Computed values

We ran r2SCAN+rVV10 with HSE06 band edges on Fm-3m LiH(100) on P42/nmc HfO2(001) and found that its valence offset (film less substrate) is 2.42 eV and its conduction offset (film less substrate) is 0.07 eV.

When Ca2TiO4 (I4/mmm) is calculated with r2SCAN, the elastic constant (C11) is 297 GPa, the elastic constant (C12) is 65.5 GPa, the elastic constant (C13) is 95.7 GPa, the elastic constant (C33) is 288 GPa, the elastic constant (C44) is 86.5 GPa and the elastic constant (C66) is 77.9 GPa.